DFT results

tetragonal Ti3Ir2Pt (space group P4/mmm) by SOGGA -> mean density of states in a window of roughly ±0.2 eV centred on EF 1.007 states/eV per atom
tetragonal TiRhPtIn (space group I-4m2) by vdW-DF-cx -> mean density of states in a window of roughly ±0.2 eV centred on EF 0.552 states/eV per atom, mean Fermi velocity ⟨vF⟩ 2.211 10⁵ m/s
hexagonal Cu3Al (space group P63/mmc), -2.25% biaxial strain in the (10-10) plane, other dimensions held by DFT-PBEsol -> mean density of states in a window of roughly ±0.2 eV centred on EF 0.302 states/eV per atom, strain energy 14.28 meV per atom, mean in-plane normal stress in the tension-positive convention -8.708 GPa
inverse Heusler Fe2CoGe, -2% biaxial strain in the (110) plane by MS-B86bl -> mean density of states in a window of roughly ±0.2 eV centred on EF 0.361 states/eV per atom, mean Fermi velocity ⟨vF⟩ 4.514 10⁵ m/s, DOS spin polarization near EF 57.95 %, largest local magnetic moment (spin contribution) 2.684 μ_B
orthorhombic TiVO4 (001) (space group Pmma), 9.4 Å film by DFT-PBEsol -> mean density of states in a window of roughly ±0.2 eV centred on EF 0.480 states/eV per atom, DOS spin polarization near EF 93.12 %, largest local magnetic moment (spin contribution) 0.840 μ_B
monoclinic Mn2Fe5Pt3 (space group P2/m) by DFT-r2SCAN -> mean density of states in a window of roughly ±0.2 eV centred on EF 0.543 states/eV per atom, DOS spin polarization near EF -31.81 %, largest local magnetic moment (spin contribution) 3.356 μ_B
monoclinic ZrSeTe (space group C2/m), -1.6% uniaxial strain along [010] by r²SCAN+D3(BJ) -> mean density of states in a window of roughly ±0.2 eV centred on EF 0.115 states/eV per atom, strain energy 1.981 meV per atom, uniaxial stress σ (positive in tension) -1.341 GPa
tetragonal SrHg3Ga (space group I4mm), +1.5% uniaxial strain along [100] by DFT-r2SCAN -> mean density of states in a window of roughly ±0.2 eV centred on EF 0.418 states/eV per atom, strain energy 0.633 meV per atom, uniaxial stress σ (positive in tension) 0.576 GPa
YHf4Fe5 (space group P4/mmm) by DFT-r2SCAN -> mean density of states in a window of roughly ±0.2 eV centred on EF 0.240 states/eV per atom
Sr6AlSb2 (space group P-62m), (10-10) surface, 7.5 Å film by BLYP -> mean density of states in a window of roughly ±0.2 eV centred on EF 0.437 states/eV per atom
TaSSe, nanosheet, +2% uniaxial strain along a shortest lattice vector by DFT-PBEsol -> mean density of states in a window of roughly ±0.2 eV centred on EF 0.803 states/eV per atom, strain energy 3.478 meV per atom, uniaxial stress (tension positive) 1.841 N/m
NiTe, sheet by DFT-r2SCAN -> mean density of states in a window of roughly ±0.2 eV centred on EF 0.845 states/eV per atom
rhombohedral VTiCN (space group R3m) by vdW-DF2 -> mean density of states in a window of roughly ±0.2 eV centred on EF 0.494 states/eV per atom, mean Fermi velocity ⟨vF⟩ 3.689 10⁵ m/s
α-CW2 (space group P-3m1) by DFT-HSE06 -> mean density of states in a window of roughly ±0.2 eV centred on EF 0.385 states/eV per atom, mean Fermi velocity ⟨vF⟩ 8.138 10⁵ m/s, G_VRH 181.3 GPa, Young's modulus (Voigt–Reuss–Hill average) 463.2 GPa, elastic constant C11 574.8 GPa, elastic constant C12 183.9 GPa; vs measured: CW2 (Fe2N type): Young's modulus = 421 GPa
cubic Laves phase TaCr2, +1.5% biaxial strain in the (111) plane by DFT-PBEsol -> mean density of states in a window of roughly ±0.2 eV centred on EF 1.013 states/eV per atom, strain energy 6.654 meV per atom, mean in-plane normal stress in the tension-positive convention 5.293 GPa
monoclinic Ca2Mg2AgAu3Zn2 (space group C2) by v2-sregTM -> mean density of states in a window of roughly ±0.2 eV centred on EF 0.412 states/eV per atom